Q: What does DD-r²SCANH with spin-orbit coupling give for hexagonal GaAlTe2 (P63mc)?
A: The lowest direct band-to-band transition energy minus band gap in DD-r2SCANH is 0.68 eV.

Task: estimate the r²SCAN+rVV10 result for FeCo(110) (Pm-3m) on top of Ti5Se4(100) (I4/m).
Answer: work of separation 1.62 J/m², closest atomic contact across the interface 2.26 angstrom and Φ(FeCo) − Φ(Ti5Se4) 1.57 eV

Q: What does r²SCAN+U give for Tl2PbNiF6 (Pmmn)?
A: The average QTAIM atomic volume of Tl is 28.5 Å^3, the average QTAIM atomic volume of Pb is 20.9 Å^3, the average QTAIM atomic volume of Ni is 8.7 Å^3 and the average QTAIM atomic volume of F is 14.2 Å^3.

Q: What does r²SCAN+rVV10 give for Tl2PbIn2I6 (C2/m)?
A: The average QTAIM charge of Tl is 0.58 e, the average QTAIM charge of Pb is 1.01 e, the average QTAIM charge of In is 0.63 e and the average QTAIM charge of I is -0.57 e.

Q: What does r2SCAN give for Mg4AuGa (P4/mmm)?
A: The imaginary dielectric function ε2 (interband only) at 3 eV is 12 and the imaginary dielectric function ε2 (interband only) at 5 eV is 2.8.

Task: estimate the r2SCAN result for orthorhombic Ca4Cu3Ag (Pmm2).
Answer: EFG Vzz (Ag) 5.70 ×10²¹ V/m² and EFG asymmetry (Ag) 0.59

Q: What does r2SCAN give for orthorhombic SrMgSi2 (Pnma)?
A: The number of 3p electrons per silicon atom in filled states is 3.6 and the barycentre of the filled part of the Si 3p band referenced to the Fermi energy is -3.35 eV.

Task: estimate the r2SCAN result for hexagonal HfCuGa(10-12) surface (P63/mmc) (top layer CuGa, then 2 Hf).
Answer: surface energy σ 1.68 J/m²

Task: estimate the r²SCAN+rVV10 result for monoclinic VWTe4 (Cm) (remark: metallic, and in good metals electrons carry most of the heat).
Answer: ratio of bulk to shear moduli (K/G) 1.87, compressional wave velocity 3.08 km/s, transverse wave speed cT 1.72 km/s, Debye-averaged speed of sound 1.92 km/s, ΘD 195 K and lower limit of lattice thermal conductivity 0.42 W/mK

Task: estimate the revTPSS result for tetragonal ScZr4Pd5Pt10 (P4/m).
Answer: mean atomic volume 15.8 Å^3/atom

Q: What does PBEsol give for orthorhombic Ti5TaCo6 (Cmmm)?
A: The N(E) within ~0.4 eV of EF is 1.212 states/eV per atom, the spin polarization ratio near the Fermi energy is 7.03 % and the maximum site-projected spin moment is 0.719 μ_B.

Task: estimate the PBEsol result for orthorhombic Ta3W3Li4 (Amm2) (remark: doubtful: the cell and its end members may not have kept one structure).
Answer: enthalpy of mixing ΔH_mix from the I4/mmm end members Ta3Li2 and W3Li2 38.15 meV/atom